{"compound": "Al2AsP", "space_group": "P-4m2", "system": "P interstitial (P_i), optimal growth conditions for forming the defect", "method": "r²SCAN with HSE06 band edges", "formation energy with Fermi level at valence band top (charge +1) [eV]": 2.45, "formation energy with Fermi level at valence band top (charge 0) [eV]": 3.43, "formation energy with Fermi level at valence band top (charge -1) [eV]": 4.61}
{"compound": "krieselite (Al2GeO4F2)", "system": "Si atom occupying an Al lattice site (Si_Al), optimal growth conditions for forming the defect", "method": "r²SCAN with HSE06 band edges", "formation energy with Fermi level at valence band top (charge +1) [eV]": -2.37, "formation energy with Fermi level at valence band top (charge -1) [eV]": 9.03}
{"compound": "Mg2BrCl3", "space_group": "R-3m", "system": "Al atom occupying a Mg lattice site (Al_Mg), Wyckoff site 9e at 0.5, 0, 0, growth conditions giving the lowest defect formation energy", "method": "r²SCAN+rVV10 with HSE06 band edges", "formation energy with Fermi level at valence band top (charge +1) [eV]": -3.04, "formation energy with Fermi level at valence band top (charge 0) [eV]": 1.86, "formation energy with Fermi level at valence band top (charge -1) [eV]": 6.87}
{"compound": "inverse spinel Ga2MgO4", "space_group": "Imma", "system": "Cl atom occupying an O lattice site (Cl_O), 8i site at (0.24, 0.25, 0.0), under the growth conditions most favorable for the defect", "method": "r²SCAN with HSE06 band edges", "remark": "further charges may be stable", "formation energy with Fermi level at valence band top (charge +1) [eV]": -1.28, "formation energy with Fermi level at valence band top (charge 0) [eV]": 3.23}
{"compound": "HgGa4As4Se", "space_group": "R3m", "system": "O on As's site, site 3a at 0 0 0.05, in the growth that favours it most", "method": "r²SCAN+rVV10 with HSE06 band edges", "formation energy with Fermi level at valence band top (charge +1) [eV]": 1.70, "formation energy with Fermi level at valence band top (charge -1) [eV]": 2.78}
{"compound": "wurtzite GaAs", "space_group": "P63mc", "system": "Sm atom occupying a Ga lattice site (Sm_Ga), optimal growth conditions for forming the defect", "method": "r²SCAN with HSE06 band edges", "formation energy with Fermi level at valence band top (charge 0) [eV]": 2.46, "formation energy with Fermi level at valence band top (charge -1) [eV]": 4.64, "formation energy with Fermi level at valence band top (charge -2) [eV]": 6.01}
{"compound": "AgBi3O10P2", "space_group": "P1", "system": "Pb atom occupying a Bi lattice site (Pb_Bi), Wyckoff 1a, (x, y, z) = (0.18, 0.59, 0.07), μi fixed by the compound's decomposition products", "method": "r²SCAN with HSE06 band edges", "remark": "further charges may be stable", "formation energy with Fermi level at valence band top (charge 0) [eV]": 1.15, "formation energy with Fermi level at valence band top (charge -1) [eV]": 2.27}
{"compound": "AgLaCaTe3", "space_group": "P21/m", "system": "antisite La on the Ca sublattice (La_Ca), optimal growth conditions for forming the defect", "method": "r²SCAN+rVV10 with HSE06 band edges", "formation energy with Fermi level at valence band top (charge +1) [eV]": -0.51, "formation energy with Fermi level at valence band top (charge 0) [eV]": 0.72}